{"compound": "B2 NiAl", "method": "DFT (r2SCAN)", "unit cell volume [Å³]": 23.44, "number of formula units Z": 1}
{"compound": "monoclinic Zn₂Si₂P₂SbAs", "space_group": "C2", "method": "DFT-PBEsol", "unit cell volume [Å³]": 339.5, "number of atoms in the cell": 16}
{"compound": "triclinic TlMnFe₂Cl₈", "space_group": "P1", "method": "r2SCAN+U+rVV10", "unit cell volume [Å³]": 317.6, "number of atoms in the cell": 12, "volume per atom [Å³]": 26.47}
{"compound": "tetragonal Ra₂AgO₄", "space_group": "I4/mmm", "method": "DFT (r2SCAN)", "cell volume [Å³]": 240.1, "number of atoms in the cell": 14, "volume per atom [Å³]": 17.15}
{"compound": "rhombohedral MnScAlO₄", "space_group": "R3m", "method": "r2SCAN+U", "volume of the unit cell (hexagonal axes) [Å³]": 234.2, "number of formula units Z": 3}
{"compound": "cubic Cs₂NaYbI₆", "space_group": "Fm3̄m", "method": "DFT-PBEsol", "conventional cell volume [Å³]": 1734, "number of atoms in the cell": 40}
{"compound": "rhombohedral InGa₂AlAs₄", "space_group": "R3m", "method": "HISS+SOC", "unit cell volume (hexagonal axes) [Å³]": 571.5, "number of atoms in the cell": 24}
{"compound": "orthorhombic Pt₃Zn₃In₂", "space_group": "Pmm2", "method": "DFT-PBE", "unit cell volume (8 atoms) [Å³]": 136.7, "volume per atom [Å³]": 17.09}